* Ti4Mo3 (space group I4/mmm): N12 conventional cell volume 222.4 Å³, number of formula units Z 2
* tetragonal Ti<sub>4</sub>CoSn (space group #124): r²SCAN volume of the unit cell 204.8 Å³, number of atoms in the cell 12, volume per atom 17.07 Å³